Simulation summary

Crystal; Space group; System; Method; Result
tetragonal In₂MgS₄; I4̄2m, no. 121; -; r²SCAN+rVV10; "magnitude of CQ(In) 9.49 MHz; highest-frequency In NQR line 1.58 MHz; EFG Vzz (S) -9.79 ×10²¹ V/m²; ηQ(S) 0.59; magnitude of CQ(S) 16.4 MHz; highest-frequency S NQR line 8.68 MHz"
tetragonal Ni₉Mn₂V; P4/mmm, no. 123; -; r²SCAN; "average Bader charge of V 1.16 e; average Bader charge of Mn 0.69 e; average Bader charge of Ni -0.28 e"
carlfriesite (CaTe₃O₈); -; Cl-on-O substitution (Cl(O)), at (0.1, 0.24, 0.12), Wyckoff 8f, defect E_form minimized over allowed chemical potentials; r²SCAN with HSE06 band edges; "energy of formation for net charge +1 with the electron chemical potential at the VBM 0.08 eV; energy of formation for net charge 0 with the electron chemical potential at the VBM 2.75 eV; energy of formation for net charge -1 with the electron chemical potential at the VBM 5.01 eV"
Tl3In3CrBr8; C2/m; -; r²SCAN+U+rVV10; "Cr 3d orbital occupancy per atom 4.6; chromium 3d band centre (filled states only, valence band top at zero) -1.95 eV; Br 4p orbital occupancy per atom 5.4; bromine 4p band centre (filled states only, valence band top at zero) -2.94 eV"
tetragonal Pt₄W; I4/m, no. 87; (110) surface, thickness t = 4.4 Å; r²SCAN; work function φ 5.35 eV
orthorhombic Ti₂FeBa₄O₁₀; Cmce, no. 64; -; r²SCAN+U; "E_hull 8 meV/atom; theoretical density 5.76 g cm⁻³"
Cu3Sn2Si3P6; I-43m; -; HSEsol; enthalpy of formation -0.17 eV/atom
monoclinic Cu₄KAsS₄; P2₁, no. 4; H in an interstitial position (Hᵢ); HSE; "transition level ε(+/-) measured from the VBM 1.03 eV; transition level ε(+/-) measured down from the CBM 1.22 eV"
monoclinic Cr₂NiS₄; C2/m, no. 12; -; r²SCAN; "elastic constant C11 134 GPa; elastic constant C12 33.5 GPa; elastic constant C13 44.0 GPa; elastic constant C22 176 GPa; elastic constant C23 57.5 GPa; elastic constant C33 160 GPa"
trigonal Li₃NiBa₂Si₂; P3m1, no. 156; -; r²SCAN; "DOS within ~0.2 eV of EF 0.404 states/eV per atom; arithmetic mean of the Voigt and Reuss shear moduli 15.89 GPa; isotropic Young's modulus in the Voigt–Reuss–Hill (VRH) scheme 41.95 GPa; second-order elastic constant C11 90.87 GPa; second-order elastic constant C12 28.41 GPa; second-order elastic constant C13 10.07 GPa"
rhombohedral CsClF₆; R3̄, no. 148; -; HSE; "lattice parameter a 7.940 Å; c-axis lattice parameter 8.014 Å; theoretical density 3.215 g cm⁻³; average nearest-neighbour interatomic distance 1.950 Å; average distance between Cl and its 6 nearest neighbours 1.772 Å"
cubic ordered In₁.₅Ga₀.₅O₃; Ia3̄, no. 206; -; r²SCAN with the gap of HSE06, with independent particles; "film extinction coefficient at 633 nm 0.00; n_film(633 nm) 2.02"